Calculated properties

* ThNi$_2$Be$_2$C (No. 139): r2SCAN meta-GGA density 8.19 g/cm³, cohesive energy 5.35 eV/atom, states at Fermi level 0.273 per eV per atom
* Pb$_4$GeSeTe$_4$ (No. 160), +0.8% biaxial strain parallel to (0001): GGA-PBE (remark: doubtful) hole mass (harmonic mean over directions) 0.077 m_e
* K$_4$Cl$_3$F (No. 221): GGA-PBE mean electronic relative permittivity 2.193, long-wavelength refractive index (mean over directions) 1.481, birefringence (extraordinary less ordinary index) 0.000
* Sr$_2$Pd$_2$Al (No. 43): r2SCAN meta-GGA share of sunlight that a flat surface absorbs 39 %, plasmonic quality −ε1/ε2 at 350 nm 0.21, reflectance at 350 nm 39 %, transmittance of daylight through a film 10 nm thick 42 %, contrast of the reflectance between polarisations at 350 nm 14 points, ratio of the second-greatest to the greatest of the three principal plasma energies 0.78
* rock-salt NaCl: GW (G0W0@LDA) calculated smallest direct gap 8.081 eV [experiment: band gap = 8.6 eV (NaCl structure)]
* Li5CuO3 (C2/m): r2SCAN meta-GGA density 3.07 g/cm³, energy above competing phases 27 meV/atom, cohesive energy 3.98 eV/atom
* Cs$_4$CdBi$_2$ (No. 136): r2SCAN+rVV10 energy above competing phases 46 meV/atom
* lithium zinc antimonide (No. 216): QSGW calculated band gap 1.43 eV
* Pb2GeF8 (C2/m): r2SCAN meta-GGA electronic permittivity by r2SCAN 2.67
* CoMnF$_4$ (No. 109): r2SCAN+U formation energy -2.65 eV per atom
* rhombohedral antimony: GGA-PBEsol (remark: doubtful) density of states within about 0.2 eV of the Fermi level 0.082 states/eV per atom, Drude plasma energy (mean over directions) 2.495 eV
* Al$_4$CS$_4$ (No. 82): PBEsol, at 300 K with vibrations volume at 300 K with vibrations by PBEsol 18.28 Å³ per atom
* Si$_2$(CN$_2$)N$_2$ (No. 41): r2SCAN meta-GGA calculated least direct gap 4.95 eV
* (HF)$_2$(ClF$_3$) (No. 8): HSE06 hybrid DFT calculated least direct gap 4.99 eV
* copper gallium telluride (11$\bar{2}$0) (No. 166), 6.1 Å slab: r2SCAN meta-GGA calculated band gap 0.00 eV [experiment: bulk CuGaTe2 (chalcopyrite, I-42d): band gap = 1.18 eV]
* Cs$_2$Ni$_3$Se$_4$ (No. 69): GGA-PBE formation energy -0.66 eV per atom